Simulation summary

- Ca4V3O10 [#139]: SevenNet-0 (machine-learned potential) volume of the conventional unit cell 404.2 Å³, number of formula units Z 2
- Co2PdPtNi8 [#12]: DFT-r2SCAN volume of the conventional unit cell (24 atoms) 275.1 Å³
- PbAs2O6 [P-31m]: DFT-r2SCAN volume of the conventional unit cell 114.5 Å³, number of atoms in the cell 9
- Na2ZrTe3 [#12]: DFT-PBE volume of the conventional unit cell 733.4 Å³, number of atoms in the cell 24
- CdSn4S2Te3 [#107]: PET-MAD-S 1.6 (machine-learned potential) volume of the conventional unit cell (20 atoms) 581.4 Å³
- Co4NiGe [#187]: DFT-PBEsol volume of the conventional unit cell (6 atoms) 65.84 Å³
- ZnGa8V7O24 [P-3m1]: r²SCAN+U volume of the conventional unit cell 414.0 Å³, number of formula units Z 1
- gallium ferrite (FeGaO3) [#194]: CHGNet 0.3.0 (machine-learned potential) (remark: not the ground state) volume of the conventional unit cell (10 atoms) 107.9 Å³
- ZrNiBC [#129]: DFT-r2SCAN volume of the conventional unit cell (Z = 2) 85.28 Å³
- Ag2CdSiTe2Se2 [#5]: r²SCAN+rVV10 volume of the conventional unit cell (16 atoms) 449.9 Å³, volume per atom 28.12 Å³
- V5F12 [#12]: r²SCAN+U volume of the conventional unit cell 431.1 Å³, number of formula units Z 2
- AlSi4C4N [#160]: r²SCANh volume of the conventional unit cell (hexagonal axes) 309.3 Å³, number of atoms in the cell 30
- InCdSb [#186]: OFR2 volume of the conventional unit cell 162.1 Å³, number of formula units Z 2
- SnGe [#69]: DFT (LDA) volume of the conventional unit cell 359.6 Å³, number of formula units Z 8, volume per atom 22.47 Å³
- Cd5ZnP2BiAs [#38]: PET-OMat-S (machine-learned potential) volume of the conventional unit cell (20 atoms) 533.4 Å³
- Mo2NbN3 [#174]: MACE-MPA-0 (machine-learned potential) volume of the conventional unit cell 66.53 Å³, number of formula units Z 1
- Li2NiSi2 [P-3m1]: DFT-PBEsol volume of the conventional unit cell 70.65 Å³, number of formula units Z 1
- double perovskite barium magnesium tungstate: DFT-PBEsol volume of the conventional unit cell (40 atoms) 529.1 Å³, volume per atom 13.23 Å³
- Ti4FeCoIn2 [#2]: DFT-PBEsol volume of the conventional unit cell (16 atoms) 260.1 Å³
- LiSbS2 [#15]: r²SCAN+rVV10 volume of the conventional unit cell (16 atoms) 335.8 Å³
- Eu2FeH6 [#225]: DFT-r2SCAN volume of the conventional unit cell (36 atoms) 383.5 Å³, volume per atom 10.65 Å³
- Ir4Ni2Pd3 [#71]: r²SCAN+rVV10 volume of the conventional unit cell (Z = 2) 243.3 Å³, volume per atom 13.52 Å³
- ZnGa2GeN4 [#121]: DFT-r2SCAN volume of the conventional unit cell (Z = 2) 181.4 Å³
- bismuthinite (Bi2S3) [Pnma]: optB88-vdW volume of the conventional unit cell 512.2 Å³, number of formula units Z 4
- ordered SnS1.5Te0.5 [#156]: DFT (LDA) volume of the conventional unit cell (6 atoms) 142.1 Å³
- K3TlTiO2F4 [#8]: r²SCAN+rVV10 volume of the conventional unit cell 365.4 Å³, number of formula units Z 2
- Ni2TlS2 [I4/mmm]: PET-MAD-S 1.6 (machine-learned potential) volume of the conventional unit cell 182.3 Å³, number of atoms in the cell 10
- cubic tantalum carbide: HSEsol volume of the conventional unit cell (Z = 4) 86.72 Å³
- MgSnNb2O8 [#38]: SevenNet-l3i5 (machine-learned potential) volume of the conventional unit cell (Z = 2) 346.1 Å³
- Mg2Cd2ZnSe5 [Imm2]: PET-MAD-S 1.6 (machine-learned potential) volume of the conventional unit cell 529.9 Å³, number of atoms in the cell 20
- ThRu3C [#221]: r²SCAN+rVV10 volume of the conventional unit cell (Z = 1) 73.95 Å³, volume per atom 14.79 Å³
- Zn4HfGeSi2N8 [P1]: DFT-PBE volume of the conventional unit cell 186.1 Å³, number of atoms in the cell 16